Within r2SCAN+rVV10, Bi3Te4O10Cl5 (C2/m) is found to have an elastic stiffness constant C11 of 84.2 GPa, an elastic stiffness constant C12 of 34.2 GPa, an elastic stiffness constant C13 of 24.3 GPa, an elastic stiffness constant C22 of 125 GPa, an elastic stiffness constant C23 of 19.9 GPa and an elastic stiffness constant C33 of 93.5 GPa.
Within r2SCAN with HSE06 band edges, carbon incorporated on the phosphorus sublattice in chalcopyrite In0.5Ga0.5P (I-42d) is found to have an acceptor level (0/1−) above Ev of 0.04 eV and an acceptor level (0/1−) below Ec of 1.93 eV.
Within evGW0@r2SCAN, W2CrSe4Te2 (P3m1) (under an applied pressure of 8 GPa) is found to have a computed band-gap energy of 0.58 eV.
CsCaPdF6 (Imma) was studied in r2SCAN, where its hole effective mass along b equals 0.92 m_e.
Within r2SCAN+D3(BJ), an isolated sheet of Nb2CSSe (P3m1) (1-layer slab) is found to have a cleavage energy Ecl of 0.56 J/m^2.
Zr2Ta3W (R-3m) was studied in r2SCAN, where its L* (CIELAB colour) equals 81, its CIE a* equals -2, its b* equals -2 and its C*ab equals 3.
Promethium incorporated on the lanthanum sublattice in LaTa3O9 (Pnma) (growth conditions giving the lowest defect formation energy) was studied in r2SCAN with HSE06 band edges (remark: further charges may be stable), where its ΔEf(q = 0) with the Fermi energy at the VBM equals 0.14 eV.
Ag2BiScS4 (P2/m) was studied in HSE06+SOC, where its intrinsic S at 600 K equals 247 uV/K and its intrinsic S at 900 K equals 218 uV/K.
Within r2SCAN, Li5GaGe2O8 (P21) is found to have an energy above the hull (EAH) of 20 meV/atom, a cohesive energy of the solid of 4.71 eV/atom and a density ρ of 3.63 g/cm3.
Within PBEsol, WMoCr2C2 (Pm) (remark: without LO-TO splitting) is found to have a highest phonon wavenumber at q = 0 (without LO–TO splitting) of 773 1/cm.
Within HSE06, the (010) Zn3MoN4 surface (Pmn21) (outermost layer Zn2N2, subsurface ZnMoN, from the bulk band edges) is found to have a surface ionization energy of 6.13 eV.
Within r2SCAN+rVV10, Mg5Al2Sb6 (Pbam) (remark: metallic, and in good metals electrons carry most of the heat) is found to have a ratio of bulk modulus to shear modulus of 4.09, a P-wave velocity VP of 3.69 km/s, a vt of 1.59 km/s, an average speed of sound of 1.79 km/s, a ΘD of 181 K and a minimum lattice thermal conductivity κ_min of 0.44 W/(m·K).